Calculated properties

PET-OMat-S (machine-learned potential) predicts that NpAlGa (space group P63/mmc, hexagonal) has a unit cell volume (Z = 2) of 113.5 Å³.
r2SCANh predicts that Tl2SnS3 (space group C2/m) has a volume of the conventional unit cell of 679.2 Å³ and a number of atoms in the cell of 24.
PET-OMat-S (machine-learned potential) gives WRhPtPd (space group P4mm) a volume of the conventional unit cell (Z = 1) of 61.00 Å³.
MACE-MPA-0 (machine-learned potential) gives Sr2TiNbO6 (space group P4/mmm, tetragonal) a cell volume (Z = 1) of 129.9 Å³ and a volume per atom of 12.99 Å³.
SevenNet-0+D3(BJ) (machine-learned potential) predicts that K2ScSbS4 (space group P2/m, monoclinic) has a unit cell volume (8 atoms) of 191.0 Å³.
r²SCAN predicts that Zr2Ni2Zn (space group Immm, orthorhombic) has a volume of the unit cell of 158.4 Å³ and a number of formula units Z of 2.
r²SCAN predicts that BaY2ZnO5 (space group Pnma, orthorhombic) has a unit-cell volume of 497.9 Å³ and a number of formula units Z of 4.
PBEsol gives SnPb5Cd2Se2Te6 (space group Fmmm, orthorhombic) a volume of the unit cell (Z = 4) of 1925 Å³ and a volume per atom of 30.08 Å³.
optB88-vdW gives ordered Na0.5Li0.5Si2N3 (space group Cm, monoclinic) a cell volume of 251.4 Å³ and a number of atoms in the cell of 24.
HSE06 gives Ca2LaCuSe4 (space group Cmmm, orthorhombic) a conventional cell volume (Z = 2) of 408.1 Å³.
rigid-ion Morse (force field) predicts that ZnZrO3 (space group I4/mcm, tetragonal) has a unit cell volume of 257.7 Å³ and a number of formula units Z of 4.
Stillinger-Weber (force field) predicts that Cd2HgSeTe2 (space group Cm) has a unit cell volume of 380.8 Å³ and a number of atoms in the cell of 12.
r²SCAN gives CaTeO4 (space group Pbcn, orthorhombic) a cell volume of 332.4 Å³ and a number of atoms in the cell of 24.
vdW-DF-C09 predicts that ScHBr2 (space group P63/mmc, hexagonal) has a cell volume of 149.4 Å³, a number of formula units Z of 2 and a volume per atom of 18.67 Å³.
PBEsol+SOC gives ScCu5Sb (space group P4/mmm, tetragonal) a volume of the unit cell of 107.4 Å³, a number of formula units Z of 1 and a volume per atom of 15.35 Å³.
EAM (force field) gives W2Mo2Ni (space group P1, triclinic) a unit cell volume (Z = 1) of 75.99 Å³.